Calculated properties

At the r²SCAN+rVV10 level, the (100) facet of zircon-type holmium orthovanadate (remark: 4f levels left out) shows a surface ionization energy of 7.62 eV.